Task: estimate the DFT (r2SCAN) result for Mn3BN3 (space group P4/mmm) (remark: another spin order may be lower).
Answer: net moment per formula unit 12.52 μB

Task: estimate the r²SCAN+U result for Y2CrO5 (space group Pnma).
Answer: net moment per formula unit 0.00 μB

Q: What does DFT (r2SCAN) give for LaYIrO5 (space group C2/m)?
A: The net moment per formula unit is 0.00 μB.

Task: estimate the DFT (r2SCAN) result for Ga3Ge2 (space group C2).
Answer: net moment per formula unit 0.00 μB

Task: estimate the hybrid DFT (HSE06) result for Cs2NaLuF6 (space group Fm-3m).
Answer: net moment per formula unit 0.00 μB

Task: estimate the r²SCAN+rVV10 result for Mn7InN2 (space group P4/mmm) (remark: the magnetic order is undecided).
Answer: net moment per formula unit 2.58 μB

Q: What does DFT (PBEsol) give for Hf2Mn4Zn3C3 (space group Cmcm) (remark: the magnetic order is undecided)?
A: The net moment per formula unit is 0.00 μB.

Task: estimate the DFT (r2SCAN) result for η-Ti3N2 (space group R-3m).
Answer: net moment per formula unit 0.00 μB

Q: What does DFT (r2SCAN) give for CoSc2VN4 (space group P2_1/c)?
A: The net moment per formula unit is 0.00 μB.

Task: estimate the hybrid DFT (HSE06) result for Zr2WVO8 (space group Cmmm) (remark: another spin order may be lower).
Answer: net moment per formula unit 3.0 μB

Q: What does DFT (PBE) give for OsFe2Si2P10 (space group P-1)?
A: The net moment per formula unit is 0.00 μB.

Task: estimate the DFT (PBEsol) result for W3Co8Al (space group R3m) (remark: another spin order may be lower).
Answer: net moment per formula unit 4.52 μB